{"formula": "Ga3Co2RuSc3", "sg": "P31m", "case": "neutral antisite Ru on the Ga sublattice (RuGa), 27-atom cell", "xc": "DFT-HSE06", "remark": "doubtful: the run may have ended in a false, metastable or unconverged electronic or spin state", "mean density of states in a window of roughly ±0.4 eV centred on EF [states/eV per atom]": 0.461, "degree of spin polarisation around EF [%]": -8.10, "net magnetic moment of the simulation cell (spin only) [Bohr magnetons]": 6.976, "max. atomic spin moment ms [Bohr magnetons]": 1.773}
{"formula": "AgRbSeCl6", "sg": "P312", "xc": "r²SCAN+rVV10", "mean energy of the filled chlorine 3p states measured from the valence band edge [eV]": -2.42}
{"formula": "BiPbAgF6", "sg": "P-31c", "xc": "r²SCAN with spin–orbit coupling", "SOC-induced valence-band spin splitting [meV]": 0.00, "valence-band spin-splitting strength αv [eV Å]": 0.00, "spin splitting ΔCB [meV]": 0.00, "spin-splitting coefficient α for conduction electrons [eV Å]": 0.00}
{"formula": "MnMgY2C", "sg": "P4/mmm", "xc": "DFT-r2SCAN", "net spin moment [μB/atom]": 0.00}